Simulation summary

Sn3GeSe8 in No. 10, two-dimensional crystal, layer number N = 1 by r2SCAN+D3(BJ) → energy of cleavage 0.30 J/m2
TaSe2 in No. 194, two-dimensional crystal, layer number N = 1 by PBE+D3(BJ) → energy of cleavage 0.60 J/m2
Ga2TeSe in P3m1, sheet, 3 layers by PET-OMat-S+D3(BJ) (machine-learned potential) → energy of cleavage 0.32 J/m2
MoSTe in No. 8, two-dimensional crystal, layer number N = 1 by LDA → energy of cleavage 0.25 J/m2
Sn2S3Se in Pmc21, sheet, 2 layers by PBE+D3(BJ) → energy of cleavage 0.33 J/m2
Bi2Sb2SeTe5 in No. 12, two-dimensional crystal, layer number N = 1 by PET-MAD-S 1.6+D3(BJ) (machine-learned potential) → energy of cleavage 0.33 J/m2
Mo3SSe4Te in Cm, sheet, 1 layer by PET-OMat-S+D3(BJ) (machine-learned potential) → energy of cleavage 0.55 J/m2
W3MoSTe7 in No. 6, two-dimensional crystal, layer number N = 1 by PBE+D3(BJ) → energy of cleavage 0.57 J/m2
Sb2SeTe2 in R3m, sheet, 2 layers by LDA → energy of cleavage 0.38 J/m2
BN in P-6m2, sheet, 4 layers by r2SCAN+rVV10 → energy of cleavage 0.42 J/m2
SnO in Pmn21, sheet, 3 layers by PBE+D3(BJ) → energy of cleavage 0.41 J/m2
MoPtS3Se in No. 6, two-dimensional crystal, 3L by rVV10 → energy of cleavage 0.45 J/m2
trigonal In2S3 in No. 164, two-dimensional crystal, 2L by PET-OMAD-S+D3(BJ) (machine-learned potential) → energy of cleavage 0.54 J/m2
BiIn2SbTe6 in No. 8, two-dimensional crystal, 2L by PET-MAD-S 1.6+D3(BJ) (machine-learned potential) → energy of cleavage 0.36 J/m2
hexagonal graphite (C), two-dimensional crystal, layer number N = 1 by vdW-DF2 → energy of cleavage 0.41 J/m2
NbS2Br2 in P-1, sheet, 1 layer by SevenNet-l3i5+D3(BJ) (machine-learned potential) → energy of cleavage 0.28 J/m2
InBr3 in C2/m, sheet, 2 layers by PBE+D3(BJ) → energy of cleavage 0.19 J/m2
MoReS4 in No. 59, two-dimensional crystal, 2L by PBE+D3(BJ) → energy of cleavage 0.60 J/m2
GeSb2Se4 in No. 160, two-dimensional crystal, layer number N = 1 by rev-vdW-DF2 → energy of cleavage 0.39 J/m2
Hf3S4Se2 in No. 12, two-dimensional crystal, 2L by PBE+D3(BJ) → energy of cleavage 0.41 J/m2
h-GaTe, two-dimensional crystal, layer number N = 1 by PBE+D3(BJ) → energy of cleavage 0.31 J/m2
α-PtO2 in No. 164, two-dimensional crystal, layer number N = 1 by PBE+D3(BJ) → energy of cleavage 0.46 J/m2
In4Ga2TeSe5 in No. 8, two-dimensional crystal, layer number N = 1 by optB88-vdW → energy of cleavage 0.28 J/m2
Janus SnSSe, two-dimensional crystal, 2L by PBE+D3(BJ) → energy of cleavage 0.36 J/m2
ZrSSe in No. 156, two-dimensional crystal, 4L by PBE+D3(BJ) → energy of cleavage 0.45 J/m2
WMoSe4 in Pmma, sheet, 2 layers by r2SCAN+rVV10 → energy of cleavage 0.37 J/m2
ZrSn3S8 in No. 12, two-dimensional crystal, 2L by r2SCAN+D3(BJ) → energy of cleavage 0.31 J/m2
Mo4Se7S in No. 160, two-dimensional crystal, layer number N = 1 by MACE-MPA-0+D3(BJ) (machine-learned potential) → energy of cleavage 0.50 J/m2
ScInSe3 in P3m1, sheet, 3 layers by PET-MAD-S 1.6+D3(BJ) (machine-learned potential) → energy of cleavage 0.43 J/m2
WMoO6 in No. 31, two-dimensional crystal, 2L by r2SCAN+rVV10 → energy of cleavage 0.42 J/m2
BiNbS2Se2 in No. 6, two-dimensional crystal, 2L by PET-OMat-S+D3(BJ) (machine-learned potential) → energy of cleavage 0.38 J/m2
Mo2SSe3 in No. 11, two-dimensional crystal, layer number N = 1 by PBE+D3(BJ) → energy of cleavage 0.54 J/m2